Simulation summary

HSE06 + SOC run on AlxGa1−xN (x = 0.4375)/AlxGa1−xN (x = 0.5625) heterojunction on GaN(0001) (remark: this method failed a lab check: barrier for holes) finished: hole barrier from the first layer into the second = 0.048 eV